DFT results

| crystal | space group | method | height above the crystal of the lowest other structure found, in a learned potential at its own relaxed structures [meV per atom] |
|---|---|---|---|
| U4BeSi3 | Pmm2 | the learned potential PET-OMATPES | -18 |